DFT results

BiGaO₃ (No. 26); r2SCAN, harmonic; lowest zone-center optical phonon frequency from r2SCAN (imaginary modes shown as negative): 41 cm^-1; max. phonon frequency at q = 0 (r2SCAN, without NAC): 691 cm^-1; lowest cell-doubling phonon frequency (r2SCAN, negative if imaginary): 36 cm^-1; wavenumber of the largest imaginary mode at the r²SCAN level (written as negative, 0 if absent): 0 cm^-1; highest phonon frequency calculated with r2SCAN: 727 cm^-1; average phonon frequency ⟨ω⟩ calculated with r2SCAN: 318 cm^-1